DFT results

Crystal, Symmetry, Case, Method, Result
Sc₂Ge₁.₅Si₀.₅O₇, C2/m, statistically disordered mixed crystal, HSE06, E_c(Γ) − E_VBM 6.51 eV
ZnIn₂SeTe₃, I-4, statistically disordered mixed crystal, HSE06, "E_g to the CB edge at the BZ-boundary k-point (0.5, 0.5, 0) 2.08 eV"
Sc₀.₆₂₅Y₀.₃₇₅AlO₃, Pnma, statistically disordered mixed crystal, HSE06, "energy gap E_g from the VBM to the CB valley at k ≈ (0, 0, 0.27) 6.66 eV; energy gap E_g from the VBM to the CB valley at k ≈ (0, 0.43, 0) 6.67 eV; E_g to the CB edge at the BZ-boundary k-point (0, 0.5, 0.5) 6.69 eV; energy gap E_g from the VBM to the CB valley at k ≈ (0, 0, 0.13) 6.72 eV; energy gap E_g from the VBM to the CB valley at k ≈ (0.33, 0, 0) 6.75 eV; E_g to the CB edge at the BZ-boundary k-point (0.5, 0, 0) 6.81 eV"
Ba₀.₉Sr₀.₁MoO₄, I4₁/a, statistically disordered mixed crystal, HSE06, "energy gap E_g from the VBM to the CB valley at k ≈ (0.38, 0.36, 1) 5.67 eV"